Formula & Space group & Functional & ρλ along the worst axis [×10⁻¹⁶ Ω m²] & Transport spin polarisation [%] \\
\hline
tetragonal europium cobalt silicide EuCo$_{9}$Si$_{2}$ & #141 & r2SCAN & 20.4 & 67 \\